{"compound": "LuY3Te4", "space_group": "Pm-3m, cubic", "method": "r²SCAN", "ρ_calc [g/cm^3]": 6.86, "cohesive energy of the solid [eV atom⁻¹]": 4.66, "total density of states (TDOS) at EF [per eV per atom]": 0.59}